DFT results

| crystal | symmetry | method | result |
|---|---|---|---|
| sodium trisulfide | Cmc2$_1$, no. 36 | r2SCAN | volume of the conventional unit cell 422.6 Å³; number of formula units Z 4 |
| HgMg$_4$SSe$_4$ | R3m, no. 160 | PBEsol | unit-cell volume (hexagonal axes) 779.1 Å³; number of formula units Z 3; volume per atom 25.97 Å³ |